Simulation summary

We ran DFT (r2SCAN) on Sc3Mg2Co (space group Cmmm) and found that its net moment per formula unit is 0.00 μB.

When Li4CoFeS4 (space group Pc) is calculated with DFT (r2SCAN), the net moment per formula unit is 0.00 μB.

When tetragonal zirconium zinc germanide (ZrZnGe2) (space group P4/nmm, No. 129) is calculated with DFT (r2SCAN), the magnetic moment is 0.00 μB/formula unit.

We ran hybrid DFT (HSE06) on trigonal barium scandium oxide (Ba3Sc4O9) (space group P-31c, No. 163) and found that its net magnetisation is 0.00 μB per formula unit.